DFT results

With r2SCAN+U, we obtain for chromium(II,III) oxide (Cr$_{3}$O$_{4}$) (I4$_{1}$/amd, No. 141) a largest altermagnetic splitting between spin-up and spin-down bands of 0.15 eV and an average AM spin splitting of 0.031 eV. With r2SCAN+U, we obtain for orthorhombic neodymium orthoferrite a largest altermagnetic splitting between spin-up and spin-down bands of 0.10 eV, an average AM spin splitting of 0.013 eV and an energy gain of the most stable altermagnetic configuration over the lowest non-altermagnetic one of 32.1 meV per magnetic atom. With r2SCAN+U, we obtain for CuBeO$_{2}$ (P4$_{2}$/mmc, No. 131) a largest altermagnetic splitting between spin-up and spin-down bands of 0.86 eV, an average AM spin splitting of 0.242 eV and an energy gain of the most stable altermagnetic configuration over the lowest non-altermagnetic one of 2.4 meV per magnetic atom.